First-principles data

According to HSE, the (10-10) surface of CePtIn (P-62m) (13.0 Å film) has a work function φ of 2.98 eV.
According to GGA-PBEsol, a Zr₅Sn₃(112̄2) slab (P6₃/mcm, No. 193) has a work function φ of 3.87 eV.
At the r²SCAN level, Zr₆CoZn (I4/mmm, No. 139) shows a lightness (L*) of 80, an a* (CIELAB colour) of 2, a CIE b* of 3 and a C* value in CIELAB color space of 4.
According to HSE06 with spin–orbit coupling, electrons in ScIr3Si7 (R-3c) has a maximum power factor per unit relaxation time (PF/τ) for Seebeck magnitudes ≥ 100 μV/K at 300 K of 9.2 ×10¹⁰ W/(m K² s).
At the r²SCAN level, Y₅Pd₄Pt (P4/mmm, No. 123) shows a volume of 21.3 Å³/atom.
According to r2SCAN+rVV10, ZnInAlTe₂Se₂ (P1, No. 1) has an rms displacement u_rms of Se along [100] at T = 298 K of 0.107 angstrom, a Se rms displacement from equilibrium along b, ⟨u_b²⟩^(1/2), at 298 K of 0.110 angstrom and a u_rms of Se along c at 298 K of 0.107 angstrom.
At the r²SCAN level, YCuS2 (Pnma) shows a ⟨ħω_LO⟩ of 36 meV.
According to r2SCAN with spin–orbit coupling, holes in Sc2Zr8O19 (P-4m2) (remark: The holes are so heavy that they may hop rather than move in bands, which the calculation assumes) has a S (600 K, doping 1e+18 cm⁻³) of 756 uV/K, a S (600 K, doping 1e+19 cm⁻³) of 558 uV/K, a S (600 K, doping 1e+20 cm⁻³) of 360 uV/K and a S (600 K, doping 1e+21 cm⁻³) of 164 uV/K.
At the r²SCAN level, Ti₃Te (Pm3̄m, No. 221) shows a theoretical band-gap energy of 0.00 eV.
At the r²SCAN level, Sr2Pd12Cu5 (R-3m) shows a principal EFG component Vzz at the Sr site of 4.04 ×10²¹ V/m², a quadrupole asymmetry parameter for strontium of 0.00, a modulus of the strontium nuclear quadrupole coupling e²Qq/h of 29.8 MHz and a highest Sr NQR frequency of 4.96 MHz.
At the r²SCAN level, Ba₃Sr₃NbO₈ (R3̄m, No. 166) shows a mean vibrational wavenumber of the Ba sublattice of 91 cm⁻¹, a mean vibrational wavenumber of the Sr sublattice of 127 cm⁻¹, a mean vibrational wavenumber of the Nb sublattice of 226 cm⁻¹ and a mean vibrational wavenumber of the O sublattice of 315 cm⁻¹.
According to r²SCAN, LaMn₂Ir₃ (P6/mmm, No. 191) has a second-order elastic constant C11 of 264 GPa, a second-order elastic constant C12 of 104 GPa, a second-order elastic constant C13 of 122 GPa, a second-order elastic constant C33 of 307 GPa and a second-order elastic constant C44 of 75.5 GPa.